Task: estimate the the study of a defect in DD-RSH-CAM (with r2SCAN's lattice and size correction) result for a missing oxygen atom (VO) in Mg4ZnO5 (space group C2/m).
Answer: DD-RSH-CAM depth of the anion-vacancy donor level below the CBM 2.92 eV and min(ET − EV, EC − ET) for the deepest defect level in DD-RSH-CAM 3.54 eV